DFT results

| Formula | Symmetry | System | Functional | Result |
|---|---|---|---|---|
| Rb<sub>2</sub>OsBrCl<sub>6</sub> | P-1 | - | r2SCAN+rVV10 shifted to the HSE06 gap | computed optical absorption onset relative to E<sub>g</sub> 0.00 eV; photon energy at which the direct absorption coefficient reaches 10 μm⁻¹ 0.93 eV; linear absorption coefficient (direct transitions, 589 nm) 18 per μm; ideal PCE at 0.5 μm absorber thickness (direct transitions only) 26.4 % |
| GaAl<sub>3</sub>As<sub>4</sub> | P-43m | Si incorporated on the Ga sublattice, in the growth regime where the defect forms most readily | r2SCAN with HSE06 band edges | E<sub>form</sub> at the VBM (q = +1) -0.63 eV; E<sub>form</sub> at the VBM (q = 0) 1.25 eV; E<sub>form</sub> at the VBM (q = -1) 3.49 eV |
| PdPt2As | Cmcm | - | r2SCAN | computed E<sub>g</sub>^SOC 0.00 eV |
| FeVMoO<sub>7</sub> | P-1 | (101)-oriented surface, outermost layer O (out of FeO<sub>2</sub>), subsurface Mo, 2 O, O, FeO (out of FeO<sub>2</sub>) and 2 O | r2SCAN+U | atom-projected moment m of the Fe atoms closest to the surface 3.91 μB |